DFT results

Zr6TiAs2 in P-62m
functional: r2SCAN meta-GGA
principal component of the electric field gradient at the titanium site: 0.69 ×10²¹ V/m²
titanium electric field gradient (EFG) asymmetry parameter: 0.00
magnitude of CQ(Ti): 4.12 MHz
maximum titanium nuclear quadrupole resonance (NQR) frequency: 0.882 MHz
principal component of the electric field gradient at the arsenic site: 2.05 ×10²¹ V/m²
arsenic electric field gradient (EFG) asymmetry parameter: 0.00

monoclinic Ag2IrO4 in C2/m, no. 12
functional: r2SCAN meta-GGA
principal component of the electric field gradient at the silver site: -10.5 ×10²¹ V/m²
silver electric field gradient (EFG) asymmetry parameter: 0.28

rhombohedral BiMn4Se8 in R-3m, no. 166
functional: r2SCAN+rVV10
principal component of the electric field gradient at the bismuth site: -2.78 ×10²¹ V/m²
bismuth electric field gradient (EFG) asymmetry parameter: 0.00
magnitude of CQ(Bi): 28.3 MHz
maximum bismuth nuclear quadrupole resonance (NQR) frequency: 4.72 MHz

rhombohedral Ba3ScUS6 in R-3c, no. 167
functional: r2SCAN+rVV10
principal component of the electric field gradient at the barium site: 5.26 ×10²¹ V/m²
barium electric field gradient (EFG) asymmetry parameter: 0.09
magnitude of CQ(Ba): 30.0 MHz
maximum barium nuclear quadrupole resonance (NQR) frequency: 15.0 MHz
principal component of the electric field gradient at the scandium site: -1.72 ×10²¹ V/m²
scandium electric field gradient (EFG) asymmetry parameter: 0.11

tetragonal Pd9AuSb2 in P4/mmm, no. 123
functional: r2SCAN meta-GGA
principal component of the electric field gradient at the antimony site: -2.85 ×10²¹ V/m²
antimony electric field gradient (EFG) asymmetry parameter: 0.00
magnitude of CQ(Sb): 37.4 MHz
maximum antimony nuclear quadrupole resonance (NQR) frequency: 11.2 MHz

orthorhombic CsCuCdS2 in Cmme, no. 67
functional: r2SCAN+rVV10
principal component of the electric field gradient at the cesium site: 4.70 ×10²¹ V/m²
cesium electric field gradient (EFG) asymmetry parameter: 0.24
magnitude of CQ(Cs): 0.389 MHz
maximum cesium nuclear quadrupole resonance (NQR) frequency: 0.083 MHz
principal component of the electric field gradient at the copper site: -11.3 ×10²¹ V/m²
copper electric field gradient (EFG) asymmetry parameter: 0.32

RbNaHfBr6 in P-31c
functional: r2SCAN+rVV10
principal component of the electric field gradient at the rubidium site: -0.59 ×10²¹ V/m²
rubidium electric field gradient (EFG) asymmetry parameter: 0.00
magnitude of CQ(Rb): 1.90 MHz
maximum rubidium nuclear quadrupole resonance (NQR) frequency: 0.948 MHz
principal component of the electric field gradient at the sodium site: 0.17 ×10²¹ V/m²
sodium electric field gradient (EFG) asymmetry parameter: 0.00

hexagonal Y10Ge3As3 in P-62m, no. 189
functional: r2SCAN meta-GGA
principal component of the electric field gradient at the germanium site: 6.35 ×10²¹ V/m²
germanium electric field gradient (EFG) asymmetry parameter: 0.01
magnitude of CQ(Ge): 30.1 MHz
maximum germanium nuclear quadrupole resonance (NQR) frequency: 5.02 MHz
principal component of the electric field gradient at the arsenic site: 5.38 ×10²¹ V/m²
arsenic electric field gradient (EFG) asymmetry parameter: 0.26